r²SCAN run on cubic PbAc₃C (No. 221) finished: magnetization M = 0.00 μB/atom
r²SCAN run on MgZn7S5Se3 (P3m1) finished: electron band mass = 0.18 m_e
HSE06 run on rhombohedral Mg₃BeS₂Se₂ (No. 160), biaxially strained by -2.25% in the (101̄0) plane finished: electron band mass = 0.26 m_e
r²SCAN run on tetragonal Li₂Eu₂Te₂HF (No. 115), 1:1 superlattice finished: magnetization M = 1.75 μB/atom
r²SCAN run on V3Mn2Ru (P4/mmm) finished: wavelength of the dip in R(λ) = 480 nm, reflectance at the dip = 50 %
r²SCAN run on Ba2PbZrO6 (Fm-3m) finished: average Bader volume per Ba atom = 23.1 Å3, average Bader volume per Pb atom = 12.9 Å3, average Bader volume per Zr atom = 9.8 Å3, average Bader volume per O atom = 14.0 Å3
r²SCAN run on cubic MgY₃N (No. 221) finished: Y 4d orbital occupancy per atom = 2.0, barycentre of the filled part of the Y 4d band referenced to the Fermi energy = -1.33 eV, N 2p orbital occupancy per atom = 4.2, barycentre of the filled part of the N 2p band referenced to the Fermi energy = -3.49 eV
HSE06 run on monoclinic CsHSO₄ (No. 11) finished: theoretical smallest direct gap = 7.58 eV, bandgap calculated with spin–orbit coupling (SOC) = 7.58 eV
GGA-PBEsol run on Ba3Lu2Se6 (I4/mmm) finished: elastic constant C13 = 23.96 GPa, elastic constant C33 = 70.78 GPa, elastic constant C44 = 8.67 GPa, Poisson's ratio (Hill) = 0.339, longitudinal acoustic velocity (polycrystalline average) = 3.313 km s⁻¹, speed of sound (shear waves, polycrystal) = 1.636 km s⁻¹
GGA-PBEsol run on monoclinic AuAg₇Ca₂P₄ (No. 6), biaxially strained by -2.4% in the (001) plane finished: average DOS within approximately ±0.4 eV of the Fermi level = 0.194 states/eV per atom, E_strained − E_unstrained = 10.05 meV per atom, ⟨σ∥⟩ (tension positive) = -3.777 GPa
r²SCAN run on trigonal In₂Li₇ (No. 164) finished: bulk modulus B0 = 24 GPa
GGA-PBEsol run on tetragonal ordered Sc₀.₂₅In₀.₂₅Al₀.₅N (No. 115) finished: lowest zone-center optical phonon frequency (negative if imaginary) = 116.1 1/cm, mean electronic dielectric constant ε∞ = 5.979, Tr(κL)/3 at 300 K = 56.93 W/(m K), lattice contribution to the thermal conductivity normal to the c axis at 300 K = 74.03 W/(m K), c-axis lattice thermal conductivity at 300 K = 22.75 W/(m K), average κL at 300 K (isotopically pure) = 57.13 W/(m K)